Simulation summary

r2SCAN meta-GGA predicts that FeLiSi in P2₁/m, monoclinic has a magnetization M of 0.0 Bohr magnetons per atom.

DFT (PBE) gives ZrInS₂ in R3̄m, rhombohedral a magnetization M of 0.0 Bohr magnetons per atom.

r2SCAN+rVV10 gives HfCu₂Cs₂Se₄ in C222, orthorhombic a magnetization M of 0.0 Bohr magnetons per atom.

r2SCAN meta-GGA predicts that VCuBe4 in P-3m1 has a magnetization M of 0.1 Bohr magnetons per atom.

r2SCAN meta-GGA predicts that Y3Ir2 in R-3 has a magnetization M of 0.0 Bohr magnetons per atom.

r2SCAN meta-GGA predicts that Li5MgAlSn in R3m has a magnetization M of 0.0 Bohr magnetons per atom.

r2SCAN meta-GGA predicts that AuPdLi₂ in I4/mmm, tetragonal has a magnetization M of 0.0 Bohr magnetons per atom.

r2SCAN meta-GGA predicts that Li2GaAlTe4 in I-4 has a magnetization M of 0.0 Bohr magnetons per atom.